{"formula": "Rh9NiV2", "sg": "P4/mmm, #123", "xc": "DFT-r2SCAN", "principal EFG component Vzz at the V site [×10²¹ V/m²]": -0.25, "ηQ(V)": 0.05, "unsigned quadrupole coupling constant (QCC) of V [MHz]": 0.314, "highest-frequency V NQR line [MHz]": 0.067, "principal EFG component Vzz at the Ni site [×10²¹ V/m²]": -2.03, "ηQ(Ni)": 0.26}
{"formula": "ZnV2O4", "sg": "I41/a", "xc": "r2SCAN+U", "principal EFG component Vzz at the Zn site [×10²¹ V/m²]": -0.185, "ηQ(Zn)": 0.63, "unsigned quadrupole coupling constant (QCC) of Zn [MHz]": 0.547, "highest-frequency Zn NQR line [MHz]": 0.154, "principal EFG component Vzz at the V site [×10²¹ V/m²]": -7.17, "ηQ(V)": 0.23}
{"formula": "Ag4Mg5Ba2", "sg": "Fmmm, #69", "xc": "DFT-r2SCAN", "principal EFG component Vzz at the Ba site [×10²¹ V/m²]": -3.97, "ηQ(Ba)": 0.93, "unsigned quadrupole coupling constant (QCC) of Ba [MHz]": 22.6, "highest-frequency Ba NQR line [MHz]": 12.9, "principal EFG component Vzz at the Ag site [×10²¹ V/m²]": 4.16, "ηQ(Ag)": 0.14}
{"formula": "CdAc2N2Br2", "sg": "C2/m, #12", "xc": "r2SCAN+rVV10", "principal EFG component Vzz at the Cd site [×10²¹ V/m²]": -39.1, "ηQ(Cd)": 0.03, "principal EFG component Vzz at the Ac site [×10²¹ V/m²]": 32.0, "ηQ(Ac)": 0.65, "principal EFG component Vzz at the N site [×10²¹ V/m²]": 4.73, "ηQ(N)": 0.03}
{"formula": "NdH2I", "sg": "R-3m, #166", "xc": "r2SCAN+rVV10", "principal EFG component Vzz at the I site [×10²¹ V/m²]": 8.09, "ηQ(I)": 0.00, "unsigned quadrupole coupling constant (QCC) of I [MHz]": 135, "highest-frequency I NQR line [MHz]": 40.4}
{"formula": "TaCu2Se4", "sg": "P-42m, #111", "xc": "r2SCAN+rVV10", "principal EFG component Vzz at the Cu site [×10²¹ V/m²]": 1.31, "ηQ(Cu)": 0.24, "unsigned quadrupole coupling constant (QCC) of Cu [MHz]": 6.97, "highest-frequency Cu NQR line [MHz]": 3.52, "principal EFG component Vzz at the Ta site [×10²¹ V/m²]": 14.5, "ηQ(Ta)": 0.00}
{"formula": "V2AlSb3", "sg": "P-4m2", "xc": "DFT-r2SCAN", "principal EFG component Vzz at the V site [×10²¹ V/m²]": -4.52, "ηQ(V)": 0.95, "unsigned quadrupole coupling constant (QCC) of V [MHz]": 5.68, "highest-frequency V NQR line [MHz]": 1.10, "principal EFG component Vzz at the Al site [×10²¹ V/m²]": -2.21, "ηQ(Al)": 0.00}
{"formula": "Rh4Ni", "sg": "Immm, #71", "xc": "DFT-r2SCAN", "principal EFG component Vzz at the Ni site [×10²¹ V/m²]": -1.54, "ηQ(Ni)": 0.36, "unsigned quadrupole coupling constant (QCC) of Ni [MHz]": 6.02, "highest-frequency Ni NQR line [MHz]": 3.08}
{"formula": "Ga3Zn9La", "sg": "C2/m, #12", "xc": "DFT-r2SCAN", "principal EFG component Vzz at the La site [×10²¹ V/m²]": 2.54, "ηQ(La)": 0.78, "unsigned quadrupole coupling constant (QCC) of La [MHz]": 12.6, "highest-frequency La NQR line [MHz]": 2.53}
{"formula": "YVFe10Co", "sg": "Imm2", "xc": "DFT-r2SCAN", "principal EFG component Vzz at the Y site [×10²¹ V/m²]": 2.44, "ηQ(Y)": 0.25, "principal EFG component Vzz at the V site [×10²¹ V/m²]": -2.34, "ηQ(V)": 0.32, "unsigned quadrupole coupling constant (QCC) of V [MHz]": 2.94, "highest-frequency V NQR line [MHz]": 0.624}
{"formula": "ScSe2", "sg": "C2/m, #12", "xc": "DFT-r2SCAN", "principal EFG component Vzz at the Sc site [×10²¹ V/m²]": 1.45, "ηQ(Sc)": 0.18, "unsigned quadrupole coupling constant (QCC) of Sc [MHz]": 7.73, "highest-frequency Sc NQR line [MHz]": 1.65}
{"formula": "BiSnInAu2", "sg": "C2/m, #12", "xc": "r2SCAN+rVV10", "principal EFG component Vzz at the In site [×10²¹ V/m²]": -7.62, "ηQ(In)": 0.15, "unsigned quadrupole coupling constant (QCC) of In [MHz]": 142, "highest-frequency In NQR line [MHz]": 23.7, "principal EFG component Vzz at the Sn site [×10²¹ V/m²]": 3.30, "ηQ(Sn)": 0.51}